With DFT-LDA, we obtain for LaZnCd in P6₃/mmc a volume of the unit cell (Z = 2) of 139.0 Å³.

With r²SCAN+rVV10, we obtain for Sr₄BiSbBr₂ in P2/m a cell volume of 292.2 Å³ and a number of atoms in the cell of 8.

With GFN1-xTB (tight binding), we obtain for Pt7Cu in Fm-3m a volume of the conventional unit cell of 537.2 Å³ and a number of atoms in the cell of 32.

With r²SCAN, we obtain for Pd₄Ni₂Ge₂Si in Amm2 a unit cell volume of 245.2 Å³ and a number of formula units Z of 2.

With SevenNet-0 (machine-learned potential), we obtain for IrAu₃N in Pm3̄m a cell volume V (Z = 1) of 79.27 Å³.

Calculations on MgRuAl₂ in P4/mmm with r²SCAN yield a cell volume (4 atoms) of 61.40 Å³.

With r²SCAN+rVV10, we obtain for Tl₃PaSb₃S₈ in R3̄m a conventional cell volume (hexagonal axes) of 1229 Å³ and a number of formula units Z of 3.

With DFT-LDA, we obtain for Ag₂HgSnSTe₃ in Cm a unit-cell volume (16 atoms) of 466.9 Å³ and a volume per atom of 29.18 Å³.

With r²SCAN+U, we obtain for Cu₂Ni₂O₅ in C2/m a volume of the conventional unit cell of 174.6 Å³ and a number of atoms in the cell of 18.

With r²SCAN, we obtain for TiReB in Cmcm a cell volume V (12 atoms) of 140.5 Å³.

Calculations on CdZn₂WAs₄ in I4̄2m with r²SCAN+SOC yield a conventional cell volume (16 atoms) of 383.7 Å³ and a volume per atom of 23.98 Å³.

With MACE-MPA-0 (machine-learned potential), we obtain for NbMn₂ in P6₃/mmc a unit-cell volume of 157.9 Å³ and a number of atoms in the cell of 12.

With r²SCAN+rVV10, we obtain for Pb₄Bi₂Te₇ in R3̄m a unit cell volume (hexagonal axes, Z = 3) of 1346 Å³ and a volume per atom of 34.52 Å³.

With r²SCAN+rVV10, we obtain for TlGeAsO₆ in P3̄1c a volume of the unit cell (Z = 2) of 197.6 Å³.

Calculations on VRuP in F4̄3m with r²SCAN yield a unit cell volume of 176.8 Å³ and a number of atoms in the cell of 12.

With r²SCANh, we obtain for double perovskite La₂MgTiO₆ a unit cell volume of 242.8 Å³ and a number of atoms in the cell of 20.

Calculations on MnFe₃Si₄ in R3 with r²SCAN yield a unit-cell volume (hexagonal axes) of 266.9 Å³ and a number of atoms in the cell of 24.

With r²SCAN+U, we obtain for MnF in I4/mmm a cell volume (Z = 4) of 141.0 Å³.

Calculations on TiNbAl₆ in C2/m with PET-OMat-S (machine-learned potential) yield a cell volume of 255.2 Å³, a number of atoms in the cell of 16 and a volume per atom of 15.95 Å³.

Calculations on Sr₂Au₆In in Fm3̄m with PET-MAD-S 1.6 (machine-learned potential) yield a unit cell volume of 860.1 Å³ and a number of atoms in the cell of 36.

Calculations on SrGeP₂ in I4̄2d with r²SCAN-L yield a conventional cell volume of 386.5 Å³ and a number of atoms in the cell of 16.

Calculations on Hf2N2O in I4/mmm with GGA-PBEsol (remark: doubtful) yield a cell volume (Z = 2) of 170.1 Å³.

Calculations on MgTe2 in Pnnm with r²SCAN+rVV10 yield a unit cell volume of 180.1 Å³ and a number of formula units Z of 2.

Calculations on Rh3P2 in P-4m2 with GGA-PBEsol yield a cell volume of 68.20 Å³ and a number of formula units Z of 1.